## BeSO₄·4H₂O in I4̄c2, tetragonal
r2SCAN+rVV10 results
E_hull: 0.0 meV per atom
cohesive energy: 4.10 eV/atom
D_calc: 1.76 g/cm3
expt.: density 1.713 g/cm³ (tetragonal)

## cobalt tantalum sulfide (CoTa₃S₆) in P6₃22, hexagonal
r2SCAN results
Fermi-level density of states g(E_F) in the presence of SOC: 0.31 per eV per atom
cohesive energy including spin-orbit coupling: 5.63 eV/atom

## film of crystalline IrPt on ZrO₂
r2SCAN results
remark: a learned potential made the glass
work function of the separated electrode: 5.588 eV
unrelaxed W_ad: 1.587 J m-2

## La3Ni4Cu2 in C2/m
r2SCAN results
cell volume per atom: 19.6 A^3/atom

## intermetallic Pd₂Pt₈Zn in C2/m, monoclinic, B interstitial (Bᵢ)
r2SCAN results
binding energy of an extra boron atom to the host lattice: 0.54 eV
effective volume of one added boron atom: 8.8 Å³
change in total magnetic moment of the cell on adding one B atom: 0.00 Bohr magnetons

## copper chromium sulfide (CuCrS₂) in R3m, rhombohedral
r2SCAN results
formation energy per atom: -0.77 eV/atom

## I-42d ZnGeP2(101) on R-3m B6P(01-12)
r2SCAN+rVV10 with HSE06 band edges results
hole barrier from ZnGeP₂ into B₆P: 1.28 eV
electron barrier from B₆P into ZnGeP₂: -0.0568 eV

## yttrium platinum silicide (YPtSi) in I4₁md, tetragonal
r2SCAN results
formation energy per atom: -1.28 eV/atom

## orthorhombic CrB
PET-OMAD-S (machine-learned potential) results
Voigt–Reuss–Hill shear modulus: 200.2 GPa
E_Hill: 483.8 GPa
polycrystalline Poisson's ratio ν (Hill average): 0.208
isotropic aggregate V_P: 9.203 km s⁻¹
transverse wave speed c_T in a polycrystalline solid: 5.588 km s⁻¹
θ_D from elastic constants: 914.2 K

## tetragonal Sr₂ZnMoO₆, holes
r2SCAN + spin-orbit coupling results
max. power factor/τ (T = 300 K): 54 ×10¹⁰ W/(m K² s)
max. power factor/τ (T = 600 K): 91 ×10¹⁰ W/(m K² s)
max. power factor/τ (T = 900 K): 100 ×10¹⁰ W/(m K² s)

## Y2ZnO4 in C2/m
r2SCAN results
clamped-ion dielectric permittivity ε(∞): 3.78
ε_0 − ε_∞: 12.2
optical index n: 1.94
birefringence magnitude: 0.063
sub-bandgap reflectance: 0.103
electronic polarizability α_e: 11.3 Å³ per formula unit

## europium magnesium hydride (Eu₂Mg₃H₁₀) in C2/m, monoclinic
r2SCAN results
closest Mg–H contact distance: 1.85 angstrom
closest Eu–H contact distance: 2.42 angstrom

## magnesium beryllium selenide (MgBe₂Se₃) in Cc, monoclinic
r2SCAN results
dE_g/dP: -30.8 meV/GPa
calculated band-gap deformation potential dE_g/d ln V: 2.07 eV
calculated direct band gap deformation potential ∂E_g,dir/∂ln V: 1.80 eV
B: 67.0 GPa

## ZrPt₄Se₈Te₂ in P3m1, trigonal, keeping the VPt₄Se₈Te₂ lattice
optPBE-vdW results
calculated band gap E_g: 0.00 eV

## SrHgSn in P63mc, -1% uniaxial strain along [0001]
PBEsol results
lowest ω_opt(Γ) (< 0 if imaginary): 54.33 cm⁻¹

## sodium hafnium tin telluride (Na₂Hf₂SnTe₆) in C2/m, monoclinic
r2SCAN+rVV10 results
formation energy per atom: -0.90 eV/atom

## TiZn₂ on a ZnO(0001) substrate
r2SCAN with HSE06 band edges results
remark: this method failed its lab check
φ_Bn: -0.98 eV
φ_Bp: 3.48 eV

## scandium hafnium nitride (ScHf₄N₅) in R3̄m, rhombohedral
r2SCAN results
Sc-site V_zz: 0.13 ×10²¹ V/m²
quadrupole asymmetry parameter for scandium: 0.00
magnitude of the Sc quadrupole coupling constant: 0.707 MHz
Sc NQR frequency ν_NQR (highest line): 0.151 MHz

## amorphous Se₅₉Te₂₇As₁₄
r2SCAN+rVV10 results
remark: a learned potential made the glass; this method failed its lab check; its conductivities tend to be low
κ_AF(300 K): 0.138 W/(m K)
thermal diffusivity at 300 K: 0.110 mm²/s

## InSbS3 in Pnma, S on In's site, in the growth that favours it most
r2SCAN+rVV10 with HSE06 band edges results
defect formation energy ΔH_D,q (q = +1, E_F = E_V): 0.12 eV
defect formation energy ΔH_D,q (q = 0, E_F = E_V): 1.52 eV
defect formation energy ΔH_D,q (q = -1, E_F = E_V): 2.94 eV

## intermetallic FeCoPt in Imm2, orthorhombic
r2SCAN results
magnetization: 1.62 T
spin polarization of the density of states at the Fermi level: -43 %

## zinc-blende InP
derived from G0W0@HSE06 results
one-shot GW bandgap correction ΔE_g on top of HSE06: 0.17 eV

## Ti3CoPt2 in P4/mmm
r2SCAN results
Fermi-level density of states g(E_F) in the presence of SOC: 0.85 per eV per atom
cohesive energy including spin-orbit coupling: 5.55 eV/atom

## barium tin oxide (Ba₄Sn₃O₁₀) in I4/mmm, tetragonal, (105)-oriented surface, top layer a half-occupied layer of Ba₂O, then O
r2SCAN results
Δz of surface O (positive away from the slab center): -0.24 angstrom
Δz of surface Ba (positive away from the slab center): -0.29 angstrom